Simulation summary

formula & symmetry & method & remark & K/μ & longitudinal sound velocity [km/s] & sound velocity v$_T$ (shear mode) [km/s] & average sound velocity [km/s] & Θ$_D$ [K] & lower limit of lattice thermal conductivity [W/m·K] \\
\hline
MgCdTe2 & Pmn21 & r2SCAN+rVV10 & - & 3.14 & 3.46 & 1.64 & 1.84 & 169 & 0.36 \\
Y$_3$PdPt$_2$Sn$_3$ & P-62m & r2SCAN & metallic, and in good metals electrons carry most of the heat & 2.03 & 4.42 & 2.41 & 2.69 & 287 & 0.66 \\
Fe$_2$Ga$_9$ & P2$_1$/c & r2SCAN & metallic, and in good metals electrons carry most of the heat & 1.65 & 4.50 & 2.60 & 2.89 & 343 & 0.86 \\
La$_2$Pd$_3$AgGe$_4$ & P-4m2 & r2SCAN & metallic, and in good metals electrons carry most of the heat & 2.60 & 4.48 & 2.26 & 2.53 & 278 & 0.68 \\
CrFePt6 & P4/mmm, No. 123 & r2SCAN & metallic, and in good metals electrons carry most of the heat & 2.56 & 4.51 & 2.29 & 2.56 & 311 & 0.84 \\
Ta$_2$V$_3$Fe & R-3m & r2SCAN & metallic, and in good metals electrons carry most of the heat & 2.23 & 5.51 & 2.92 & 3.26 & 399 & 1.1 \\
Sr$_2$CaSn$_6$ & C2/m & r2SCAN & metallic, and in good metals electrons carry most of the heat & 2.79 & 3.18 & 1.57 & 1.76 & 167 & 0.36 \\
Ba$_8$Sr$_2$Zn & Immm & r2SCAN & metallic, and in good metals electrons carry most of the heat & 1.82 & 2.20 & 1.24 & 1.38 & 105 & 0.17 \\